formula, space group, functional, remark, bulk modulus divided by modulus of rigidity, compressional wave velocity [km/s], transverse speed of sound [km/s], mean sound speed [km/s], Debye temperature [K], κ_min [W/(m K)]
TaPd5Cu2, No. 139, r2SCAN meta-GGA, "metallic, and in good metals electrons carry most of the heat", 2.59, 4.90, 2.48, 2.78, 341, 0.93
Pd9Ge2Bi, No. 123, r2SCAN meta-GGA, "metallic, and in good metals electrons carry most of the heat", 3.42, 4.41, 2.02, 2.28, 271, 0.75
TiMn2Pd8, No. 12, r2SCAN meta-GGA, "metallic, and in good metals electrons carry most of the heat", 2.71, 4.93, 2.45, 2.75, 333, 0.91
BaWO3(SeO3), P21/c, r2SCAN meta-GGA, -, 2.00, 4.01, 2.20, 2.45, 296, 0.77